Computed values

According to DFT-PBEsol, NbO in Pm-3m, No. 221 (+3% biaxial strain in the (110) plane) (remark: without LO-TO splitting) has a top zone-centre optical mode of 483 1/cm.
At the DFT-r2SCAN level, Sc2Pt4GaSi in Amm2, No. 38 (remark: metallic, and in good metals electrons carry most of the heat) shows a B/G of 2.61, a longitudinal sound velocity of 4.64 km/s, a shear sound velocity of 2.33 km/s, a Debye sound velocity vD of 2.62 km/s, a characteristic Debye temperature Θ of 308 K and a lower limit of lattice thermal conductivity of 0.81 W m-1 K-1.
According to HSEsol+SOC, AlB2-type BaGa2 in P6/mmm has a mean atomic volume of 28.1 Å³ per atom.
At the DFT-r2SCAN level, a neutral Ti vacancy (site 1 of 2) in Ti3FePd12 in P-6m2 (48-atom cell, from the pure elements) (remark: doubtful: it includes the strain energy of another functional's geometry) shows a defect formation energy of 3.83 eV.
At the DFT-r2SCAN level, NaNbO3 in Pmn2_1, No. 31 shows a mean Bader effective charge QB of Na of 0.89 e, a mean Bader effective charge QB of Nb of 2.88 e and a mean Bader effective charge QB of O of -1.26 e.
At the r2SCAN+U level, VOF2 in P1, No. 1 shows a μ_0M_s of 0.078 T.
According to r2SCAN+rVV10, P3121 Te(10-10) on P4mm PbTiO3(210) has an interface separation energy of 0.49 J m⁻², a minimum interfacial distance of 2.18 Å and an interface dipole of -0.27 eV.
According to DFT (LDA), an atomically thin sheet of SnTeS4 in P2/m, No. 10 (2 layers) has a surface IP of 6.04 eV.
At the DFT-r2SCAN level, La6NiGe2S14 in P3, No. 143 (at 600 K) shows a median mean free path of heat-carrying phonons of 23 nm, a median vg of heat-carrying phonons of 2.5 km/s and a median lifetime of heat-carrying phonons of 6.7 ps.
According to r2SCAN+rVV10, R-3m LaCuO2 (01-12) with a Pnma SrH2 (001) overlayer has an interface separation energy of 1.18 J m⁻², a minimum interfacial distance of 2.44 Å and an interface dipole of -0.422 eV.
At the r2SCAN+rVV10 level, HgCl2·H2O in Cmc21 shows an E_hull of 80 meV atom⁻¹, an atomization energy per atom of 2.69 eV per atom, a ρ of 4.48 g/cm^3 and an E_form (SOC) of -0.871 eV per atom.
According to DFT-r2SCAN, CsHPO3F in P-1, No. 2 has a mean Bader effective charge QB of Cs of 0.93 e, a mean Bader effective charge QB of H of 0.66 e, a mean Bader effective charge QB of P of 3.87 e, a mean Bader effective charge QB of O of -1.53 e and a mean Bader effective charge QB of F of -0.85 e.